Calculated properties

crystal & symmetry & method & volume per atom [Å³ per atom] \\
\hline
Y2ZnSi2 & Immm & vdW-DF3-opt1 & 19.8 \\
Al2AsSb & P-4m2, No. 115 & HSE06 & 26.0 \\
Ca4GeS5 & I4, No. 79 & PET-OMAD-S (machine-learned potential) & 22.0 \\
LiAgScAlS4 & I-4, No. 82 & LDA & 20.6 \\
Sc8GaAl2 & Immm, No. 71 & r2SCAN & 21.9 \\
BaFeC & P4/nmm, No. 129 & r2SCAN+rVV10 & 20.4 \\
Sn6AsP5 & Cm & r2SCAN+rVV10 & 25.9 \\
LaAu2ZnSi & I-4m2, No. 119 & PBEsol+D3 & 19.5 \\